First-principles data

- cubic LaMn4Zr (F-43m, cubic), (1,1) superlattice: rSCAN net magnetic moment 2.1 μB/atom
- monoclinic GdO4V2 (C2, monoclinic): r²SCAN+U net magnetic moment 0.0 μB/atom
- orthorhombic Lu2Ni2Zn (Immm, orthorhombic): DFT-r2SCAN net magnetic moment 0.0 μB/atom
- orthorhombic CaNiO4Sc (Pnma, orthorhombic): r²SCAN+U net magnetic moment 0.0 μB/atom
- monoclinic Ce5FN4 (C2/m, monoclinic): DFT-r2SCAN net magnetic moment 0.0 μB/atom
- FeAm2SbO7 (Imma): r²SCAN+U net magnetic moment 1.1 μB/atom
- tetragonal La2Sb2Y (P4/mbm, tetragonal): r²SCAN+rVV10 net magnetic moment 0.2 μB/atom
- rhombohedral Bi3O6Y (R-3, rhombohedral): r²SCAN+rVV10 net magnetic moment 0.0 μB/atom